Within r2SCAN+rVV10, tetragonal intermetallic Ba₄ZnGa (P4/mmm) is found to have an energy above hull of 6 meV/atom, a cohesive energy of 2.51 eV/atom, a states at Fermi level of 0.63 per eV per atom, an unenhanced Sommerfeld coefficient of 8.94 mJ/(mol K²) and a density of 4.43 g/cm³.